Calculated properties

CaRh6Sn3Si (space group P-6m2); r2SCAN meta-GGA; 450 nm reflectance 51 %; 550 nm reflectance 53 %; 633 nm reflectance 54 %; 650 nm reflectance 55 %
Sn₃InPd₁₂ (space group #123); r2SCAN meta-GGA; 450 nm reflectance 63 %; 550 nm reflectance 66 %; 633 nm reflectance 67 %; 650 nm reflectance 68 %
Cu₃Ca₄Sb₈ (space group #115); r²SCAN+rVV10; 450 nm reflectance 26 %; 550 nm reflectance 55 %; 633 nm reflectance 65 %; 650 nm reflectance 66 %
Pt₄Pd₃W₂ (space group #12); r2SCAN meta-GGA; 450 nm reflectance 67 %; 550 nm reflectance 60 %; 633 nm reflectance 59 %; 650 nm reflectance 59 %